We ran vdW-DF-C09 on AlGaTa6 (space group P-6m2) and found that its electronic DOS in a window of about ±0.2 eV centered on the Fermi energy is 1.368 states/eV per atom.
We ran WC on Mn3CeB2 (space group P6/mmm) and found that its electronic DOS in a window of about ±0.2 eV centered on the Fermi energy is 1.031 states/eV per atom, its degree of spin polarisation around EF is -58.69 % and its largest local spin magnetic moment μ_spin is 1.417 μB.
When Zn5Sc (space group F-43m) is calculated with PBEsol+SOC, the electronic DOS in a window of about ±0.2 eV centered on the Fermi energy is 0.434 states/eV per atom.
When NiTa7 (space group Im-3m) is calculated with TASK, the electronic DOS in a window of about ±0.2 eV centered on the Fermi energy is 0.917 states/eV per atom.
We ran PBEsol on CoFeTaTi (space group F-43m) and found that its electronic DOS in a window of about ±0.2 eV centered on the Fermi energy is 0.842 states/eV per atom, its mean magnitude of the group velocity on the Fermi surface is 3.186 10⁵ m/s, its degree of spin polarisation around EF is 41.61 %, its GH is 71.20 GPa, its Hill Young's modulus EH is 192.3 GPa and its elastic stiffness coefficient c11 is 313.4 GPa.
When MnPd3Zn4 (space group P4/mmm) (+2% biaxial strain in the (001) plane, other dimensions held) is calculated with r2SCAN, the electronic DOS in a window of about ±0.2 eV centered on the Fermi energy is 0.460 states/eV per atom, the degree of spin polarisation around EF is -22.97 % and the largest local spin magnetic moment μ_spin is 3.673 μB.
We ran MS-B86bl on the (110) surface of AuZr3 (space group P4/mmm) (thickness t = 6.8 Å) and found that its electronic DOS in a window of about ±0.2 eV centered on the Fermi energy is 1.371 states/eV per atom.
When Heusler Co2MnSi (space group Fm-3m) (-1.2% isotropic strain within the (001) plane) is calculated with r2SCAN, the electronic DOS in a window of about ±0.2 eV centered on the Fermi energy is 0.275 states/eV per atom, the mean magnitude of the group velocity on the Fermi surface is 5.743 10⁵ m/s, the degree of spin polarisation around EF is 99.36 %, the largest local spin magnetic moment μ_spin is 3.135 μB, the strain energy Es is 3.598 meV/atom and the average of the two in-plane principal stresses (tension taken as positive) is -4.408 GPa. In experiments on unstrained Co2MnSi (L21, Fm-3m), the ordered moment is 3.6 μB (for Mn).
We ran HSE06 on V2GaC (space group P63/mmc) (+3% biaxial strain in the (0001) plane) and found that its electronic DOS in a window of about ±0.2 eV centered on the Fermi energy is 0.455 states/eV per atom, its strain energy Es is 21.96 meV/atom and its average of the two in-plane principal stresses (tension taken as positive) is 7.808 GPa.
We ran r2SCAN-L on Hf2Ti2BiSb (space group I4mm) and found that its electronic DOS in a window of about ±0.2 eV centered on the Fermi energy is 0.646 states/eV per atom.
When Ga6HfTi (space group P4/mmm) is calculated with HSE06 (remark: doubtful), the electronic DOS in a window of about ±0.2 eV centered on the Fermi energy is 0.401 states/eV per atom.
We ran PBEsol on Au4Nb (space group I4/m) (under uniaxial strain of -1.6% in the [001] direction) and found that its electronic DOS in a window of about ±0.2 eV centered on the Fermi energy is 0.969 states/eV per atom, its strain energy Es is 0.859 meV/atom and its σ_uniaxial (tensile > 0) is -0.875 GPa.
When CaLa2Au (space group R-3m) is calculated with optB88-vdW, the electronic DOS in a window of about ±0.2 eV centered on the Fermi energy is 1.414 states/eV per atom and the mean magnitude of the group velocity on the Fermi surface is 1.892 10⁵ m/s.
When Zn2AgAu (space group Fm-3m) is calculated with PBEsol+SOC, the electronic DOS in a window of about ±0.2 eV centered on the Fermi energy is 0.239 states/eV per atom, the mean magnitude of the group velocity on the Fermi surface is 13.86 10⁵ m/s, the GH is 26.44 GPa, the Hill Young's modulus EH is 74.34 GPa, the elastic stiffness coefficient c11 is 138.8 GPa and the elastic stiffness coefficient c12 is 127.8 GPa.
We ran HSE06 on AlNi4Y2Ge3 (space group P-4m2) (under uniaxial strain of -1.5% in the [100] direction) and found that its electronic DOS in a window of about ±0.2 eV centered on the Fermi energy is 0.441 states/eV per atom, its strain energy Es is 0.899 meV/atom and its σ_uniaxial (tensile > 0) is -0.954 GPa.
When MnFePtNi5 (space group Amm2) is calculated with BLYP, the electronic DOS in a window of about ±0.2 eV centered on the Fermi energy is 0.751 states/eV per atom, the degree of spin polarisation around EF is -32.62 % and the largest local spin magnetic moment μ_spin is 3.285 μB.
When Cu3AsS4 (space group P-43m) (+2% uniaxial strain along [110]) is calculated with LAK, the electronic DOS in a window of about ±0.2 eV centered on the Fermi energy is 0.272 states/eV per atom.
We ran r2SCAN on CoLa2Si (space group R3m) and found that its electronic DOS in a window of about ±0.2 eV centered on the Fermi energy is 0.950 states/eV per atom and its mean magnitude of the group velocity on the Fermi surface is 2.363 10⁵ m/s.
We ran r2SCAN+rVV10 on CrRh (space group Pmma) (at 2 GPa) and found that its electronic DOS in a window of about ±0.2 eV centered on the Fermi energy is 0.980 states/eV per atom and its mean magnitude of the group velocity on the Fermi surface is 3.648 10⁵ m/s.
When Ta3Ge2 (space group P4/mbm) is calculated with PBEsol, the electronic DOS in a window of about ±0.2 eV centered on the Fermi energy is 0.552 states/eV per atom.
We ran PBEsol on Pb2Au2Ba (space group P21/m) and found that its electronic DOS in a window of about ±0.2 eV centered on the Fermi energy is 0.471 states/eV per atom.
We ran rev-vdW-DF2 on Au2PdF5 (space group C2/m) (+2% uniaxial deformation along [100], cell otherwise fixed) (remark: doubtful) and found that its electronic DOS in a window of about ±0.2 eV centered on the Fermi energy is 0.391 states/eV per atom.
When B2NAs (space group R3m) (fixed B2NP cell) is calculated with r2SCAN, the electronic DOS in a window of about ±0.2 eV centered on the Fermi energy is 0.057 states/eV per atom.
We ran HSE06 on the (100) surface of SnAlS2 (space group I4/mcm) (thickness t = 11.7 Å) (remark: doubtful) and found that its electronic DOS in a window of about ±0.2 eV centered on the Fermi energy is 0.183 states/eV per atom.